First-principles data

We ran MACE-MPA-0 (machine-learned potential) on HfFeIrTl [F-43m] and found that its V/N is 16.8 Å^3/atom.